{"formula": "AgCr4NiS8", "sg": "F-43m", "xc": "DFT (PBEsol)", "remark": "doubtful", "elastic stiffness c44 [GPa]": 34.63, "maximum local spin moment [μB]": 2.449, "Poisson's ratio (Voigt–Reuss–Hill average)": 0.332, "polycrystalline longitudinal elastic wave velocity vl [km/s]": 5.424, "speed of sound (shear waves, polycrystal) [km/s]": 2.722, "θD from the mean sound velocity [K]": 357.0}
{"formula": "LaMgAsO", "sg": "P4/nmm", "xc": "SevenNet-0 (machine-learned potential)", "elastic stiffness c44 [GPa]": 32.55, "Poisson's ratio (Voigt–Reuss–Hill average)": 0.272, "polycrystalline longitudinal elastic wave velocity vl [km/s]": 4.702, "speed of sound (shear waves, polycrystal) [km/s]": 2.631, "θD from the mean sound velocity [K]": 320.7}
{"formula": "Y8Ge3Se5", "sg": "No. 166", "xc": "PET-OMat-S (machine-learned potential)", "elastic stiffness c44 [GPa]": 54.92, "highest Gamma-point phonon wavenumber of the calculated cell [cm^-1]": 204.4, "Poisson's ratio (Voigt–Reuss–Hill average)": 0.246, "polycrystalline longitudinal elastic wave velocity vl [km/s]": 4.710, "speed of sound (shear waves, polycrystal) [km/s]": 2.733, "θD from the mean sound velocity [K]": 309.4}
{"formula": "Sc4RhCu3", "sg": "P4/mmm", "xc": "MACE-MPA-0 (machine-learned potential)", "elastic stiffness c44 [GPa]": 45.85, "Poisson's ratio (Voigt–Reuss–Hill average)": 0.289, "polycrystalline longitudinal elastic wave velocity vl [km/s]": 5.113, "speed of sound (shear waves, polycrystal) [km/s]": 2.783, "θD from the mean sound velocity [K]": 358.4}